Q: What does DFT-r2SCAN give for Tm3Ru2Ge3 (Cmcm)?
A: The interband ε_2 at 0.5 eV is 18, the interband ε_2 at 0.75 eV is 22, the interband ε_2 at 1 eV is 32, the interband ε_2 at 1.25 eV is 27, the interband ε_2 at 1.5 eV is 23 and the interband ε_2 at 2 eV is 14.

Task: estimate the DFT-r2SCAN result for the (110) facet of Sc3Bi2Te (scandium bismuth telluride) (I4/mmm).
Answer: work function φ 3.63 eV

Q: What does DFT-r2SCAN give for Li5AlTe4 (P21/m)?
A: The bulk elastic modulus is 22 GPa.

Q: What does DFT-r2SCAN give for SrMoO4 (C2/m)?
A: The volumetric mass density is 3.61 g/cc.
In the lab, SrMoO4 (I41/a) shows a density of 4.662 g/cm³ (298 K).